Simulation summary

Mo3In (space group Pm-3n) was studied in r2SCAN, where its incompressibility equals 223 GPa.

Recoil-free γ-ray resonance absorption by iridium-193 in monoclinic Rh₄Ir₃Cu (space group C2/m) was studied in r2SCAN, where its average isomer shift relative to Ir metal equals 0.59 mm/s.

Cd4TeSe3 (space group P-43m) was studied in r2SCAN+rVV10 and r2SCAN, where its mean LO phonon frequency ωLO equals 24 meV.

monoclinic Sr₄SnI₄ (space group C2/m) was studied in r2SCAN+rVV10 shifted to the HSE06 gap, where its calculated absorption threshold measured from the band-gap energy equals 0.12 eV, its direct-transition absorption onset at α = 10 × 10⁴ cm⁻¹ equals 1.95 eV, its optical absorption coefficient for vertical transitions at a wavelength of 589 nm equals 18 per μm and its ideal solar cell efficiency for a 0.5 μm thick absorber with direct absorption only equals 19.6 %.

Within r2SCAN+U, SrMnNpO5 (space group P-1) is found to have a formation energy relative to the convex hull of 85 meV atom⁻¹ and a density ρ of 6.28 g/cm3.

tetragonal SrBe₂N₂ (space group I4/mcm) was studied in r2SCAN, where its rms displacement of Sr along c at 298 K equals 0.078 Å, its r.m.s. amplitude of thermal vibration of Sr transverse to the c-axis at T = 298 K equals 0.076 Å, its rms displacement of Be along c at 298 K equals 0.089 Å, its r.m.s. amplitude of thermal vibration of Be transverse to the c-axis at T = 298 K equals 0.066 Å, its rms displacement of N along c at 298 K equals 0.109 Å and its r.m.s. amplitude of thermal vibration of N transverse to the c-axis at T = 298 K equals 0.062 Å.

Within r2SCAN+rVV10, C12H21BrO3 (space group P-1) is found to have a dNN(H–O) of 0.97 Å, a dNN(C–H) of 1.09 Å, a dNN(C–O) of 1.21 Å, a smallest carbon–carbon separation d_min of 1.49 Å and a dNN(C–Br) of 2.02 Å.

triclinic K₃Ag₂AuAs₂ (space group P1) was studied in PET-OMat-S (machine-learned potential), where its polycrystalline shear wave velocity equals 1.336 km/s and its Debye characteristic temperature from elastic data equals 145.1 K.

orthorhombic PtInAl (space group Pnma) was studied in r2SCAN, where its optical dielectric constant (real part, 633 nm) equals -7.4 and its imaginary part of the dielectric function at 633 nm equals 16.

Ca2PdIn6 (space group P-3m1) was studied in r2SCAN, where its magnitude of the In quadrupole coupling constant equals 86.1 MHz and its highest nuclear quadrupole resonance frequency of indium equals 13.8 MHz.

Within PBEsol, hexagonal GdDyH₆ (space group P6̄m2) (superlattice, 1/1 stacking) is found to have a calculated bandgap of 0.00 eV.

Within r2SCAN, orthorhombic Bi₄O₅S (space group Pbcn) is found to have a density ρ of 8.41 g/cm3, an energy relative to competing phases of 20 meV atom⁻¹ and a cohesive energy (E_coh) of 3.77 eV per atom.

monoclinic CsPd₂Cl₈ (space group P2/m) was studied in r2SCAN+rVV10, where its optical absorption per unit volume of a small spherical particle in water between 400 and 700 nm equals 34 μm²/μm³ and its optical absorption per unit volume of a small spherical particle in water between 700 and 1350 nm equals 9.3 μm²/μm³.

Within r2SCAN, tetragonal CaPd₄Sn₂ (space group I4/mcm) is found to have an incompressibility of 115 GPa.

tetragonal MgZnGa₅ (space group P4/mmm) was studied in r2SCAN, where its interband contribution to ε2 at 0.5 eV equals 102, its interband contribution to ε2 at 0.75 eV equals 80, its interband contribution to ε2 at 1 eV equals 63, its interband contribution to ε2 at 1.25 eV equals 44, its interband contribution to ε2 at 1.5 eV equals 35 and its interband contribution to ε2 at 2 eV equals 29.

Within MACE-MPA-0 (machine-learned potential), cubic MgLaYAl (space group F4̄3m) is found to have a lowest q = 0 optical phonon frequency ν_opt (minus sign if imaginary) of 120.2 1/cm.

Within r2SCAN, orthorhombic LaZn₅Al₇ (space group Imm2) is found to have a single-crystal elastic constant C11 of 114 GPa, a single-crystal elastic constant C12 of 65.2 GPa, a single-crystal elastic constant C13 of 66.6 GPa, a single-crystal elastic constant C22 of 136 GPa, a single-crystal elastic constant C23 of 56.3 GPa and a single-crystal elastic constant C33 of 126 GPa.

monoclinic Li₆AlTa₂₄Se₄₉ (space group Cm) was studied in r2SCAN+rVV10, where its energy per unit area required to peel a layer from the bulk equals 6.8 meV/Å².

Within r2SCAN, rhombohedral LaCu₂Si (space group R3̄m) is found to have a La 5d PDOS per atom integrated over occupied states of 2.3, a barycentre of the filled part of the La 5d band referenced to the Fermi energy of -2.01 eV, a La 4f PDOS per atom integrated over occupied states of 0.2, a barycentre of the filled part of the La 4f band referenced to the Fermi energy of -2.02 eV, a Cu 3d PDOS per atom integrated over occupied states of 9.7 and a barycentre of the filled part of the Cu 3d band referenced to the Fermi energy of -3.64 eV.

Within r2SCAN, monoclinic La₂Ir₂Ge₂C (space group C2/m) is found to have a reflectance (λ = 450 nm) of 44 %, a reflectance (λ = 550 nm) of 45 %, a reflectance (λ = 633 nm) of 47 % and a reflectance (λ = 650 nm) of 46 %.

The (20-1) surface of Mg2Ag2In (space group C2/c) (ending in Mg over Ag2In) was studied in r2SCAN, where its surface energy per unit area equals 0.79 J/m².

Within r2SCAN+rVV10, Ca4PSe2Br (space group P2/m) is found to have a formation energy relative to the convex hull of 34 meV atom⁻¹, a cohesive energy (E_coh) of 4.45 eV per atom and a density ρ of 3.44 g/cm3.

Within r2SCAN, cubic Rb₆MgBr₈ (space group Fm3̄m) is found to have a ΔHf of -1.92 eV per atom.

In2Te5(I) (space group Cc) was studied in r2SCAN+rVV10 and r2SCAN, where its single-crystal elastic constant C46 equals -0.2 GPa.